Calculated properties

## Dy3BiGe3S12 (Cc)
DFT-r2SCAN results
theoretical density: 5.17 g/cm3
formation energy with respect to competing phases: 23 meV atom⁻¹

## CuNi<sub>2</sub>Sb<sub>2</sub>O<sub>6</sub>(OH)<sub>4</sub> (No. 14)
DFT-r2SCAN results
theoretical density: 5.77 g/cm3
formation energy with respect to competing phases: 23 meV atom⁻¹
cohesive energy per atom: 4.18 eV/atom

## Li<sub>2</sub>SrCu<sub>2</sub>P<sub>2</sub> (No. 166)
r2SCAN+rVV10 results
theoretical density: 4.27 g/cm3
formation energy with respect to competing phases: -15 meV atom⁻¹
cohesive energy per atom: 3.72 eV/atom
DOS at the Fermi level: 0.15 per eV per atom

## NaTl<sub>2</sub>VO<sub>4</sub> (No. 44)
DFT-r2SCAN results
theoretical density: 5.66 g/cm3
formation energy with respect to competing phases: 42 meV atom⁻¹
cohesive energy per atom: 4.52 eV/atom